DFT (PBEsol) predicts that monoclinic Al1 La1 Ni1 [C2/m] has a cell volume V (Z = 4) of 241.9 Å³.
r2SCAN meta-GGA predicts that monoclinic Li2 Mg1 S2 Si1 Te2 [C2] has a unit cell volume (16 atoms) of 396.0 Å³.
r2SCAN meta-GGA gives BaMg9Pt2 [I41/amd] a unit cell volume of 1072 Å³ and a number of formula units Z of 4.
SevenNet-0 (machine-learned potential) gives TaNb3O8 [P2/m] a conventional cell volume of 146.5 Å³ and a number of formula units Z of 1.
DFT-LDA predicts that tetragonal N3 Rb1 [P4/mmm] has a unit-cell volume of 69.65 Å³ and a number of atoms in the cell of 4.
SOGGA gives orthorhombic Co1 Mn2 Pd3 [Cmmm] a cell volume of 161.6 Å³ and a number of atoms in the cell of 12.
DFT-LDA gives CsAg2RhF6 [R-3] a volume of the unit cell (hexagonal axes) of 482.4 Å³, a number of formula units Z of 3 and a volume per atom of 16.08 Å³.
r2SCAN meta-GGA predicts that monoclinic Cu2 Ga4 P2 S3 Se1 [C2] has a unit cell volume (24 atoms) of 472.1 Å³.
r²SCAN+rVV10 gives tetragonal C1 Li6 S1 [P4/mmm] a cell volume (Z = 1) of 85.60 Å³ and a volume per atom of 10.70 Å³.
DFT (PBEsol) gives Ta4Nb2C3 [P3m1] a volume of the conventional unit cell (Z = 1) of 123.1 Å³.
r2SCAN meta-GGA gives monoclinic Au4 La3 Sn2 [C2/m] a unit cell volume of 458.9 Å³, a number of formula units Z of 2 and a volume per atom of 25.49 Å³.
SevenNet-l3i5 (machine-learned potential) gives orthorhombic Nb1 Ru3 Ta1 Ti1 [Pmm2] a cell volume V of 189.4 Å³ and a number of atoms in the cell of 12.